Calculated properties

| Formula | Space group | Theory | Surface energy [J/m2] |
|---|---|---|---|
| Be4Ti(114) slab | I4/mmm, tetragonal | DFT (r2SCAN) | 2.5 |